Computed values

Y2NiPt3In2 (space group P3m1) / r²SCAN / mean Bader basin volume (Y) 14.6 Å³ / mean Bader basin volume (Ni) 16.0 Å³ / mean Bader basin volume (Pt) 24.6 Å³ / mean Bader basin volume (In) 18.9 Å³
EuMg2Sb2 (space group P-3m1) / r2SCAN+rVV10 / mean Bader basin volume (Eu) 22.5 Å³ / mean Bader basin volume (Mg) 7.6 Å³ / mean Bader basin volume (Sb) 53.9 Å³
CaY2F8 (space group Cm) / r²SCAN / mean Bader basin volume (Ca) 12.3 Å³ / mean Bader basin volume (Y) 11.6 Å³ / mean Bader basin volume (F) 13.2 Å³
Cu3Ti2Ta2O12 (space group C2/m) / r2SCAN+U / mean Bader basin volume (Cu) 9.3 Å³ / mean Bader basin volume (Ti) 6.9 Å³ / mean Bader basin volume (Ta) 8.9 Å³ / mean Bader basin volume (O) 12.1 Å³
Ti2IrPdCu2Ga2 (space group P-4m2) / r²SCAN / mean Bader basin volume (Ti) 9.6 Å³ / mean Bader basin volume (Ir) 21.6 Å³ / mean Bader basin volume (Pd) 19.0 Å³ / mean Bader basin volume (Cu) 13.2 Å³ / mean Bader basin volume (Ga) 13.2 Å³
Rb2U2NpS6 (space group C2/m) / r2SCAN+rVV10 / mean Bader basin volume (Rb) 28.9 Å³ / mean Bader basin volume (U) 20.8 Å³ / mean Bader basin volume (Np) 21.1 Å³ / mean Bader basin volume (S) 33.4 Å³
La2Ni4Ge3Si (space group P-4m2) / r²SCAN / mean Bader basin volume (La) 20.2 Å³ / mean Bader basin volume (Ni) 14.6 Å³ / mean Bader basin volume (Ge) 17.9 Å³ / mean Bader basin volume (Si) 15.9 Å³
Ba2Mg3Ge4 (space group C2/m) / r²SCAN / mean Bader basin volume (Ba) 28.3 Å³ / mean Bader basin volume (Mg) 8.0 Å³ / mean Bader basin volume (Ge) 36.9 Å³
Sb6O13 (space group Imm2) / r²SCAN / mean Bader basin volume (Sb) 12.4 Å³ / mean Bader basin volume (O) 14.6 Å³
CaAg8Ga4 (space group I4/mmm) / r²SCAN / mean Bader basin volume (Ca) 14.3 Å³ / mean Bader basin volume (Ag) 19.3 Å³ / mean Bader basin volume (Ga) 15.8 Å³
TiRhGe (space group Pnma) / r²SCAN / mean Bader basin volume (Ti) 10.5 Å³ / mean Bader basin volume (Rh) 18.3 Å³ / mean Bader basin volume (Ge) 16.4 Å³
Mn5Ga2B2 (space group Cmce) / r²SCAN / mean Bader basin volume (Mn) 10.8 Å³ / mean Bader basin volume (Ga) 16.0 Å³ / mean Bader basin volume (B) 8.8 Å³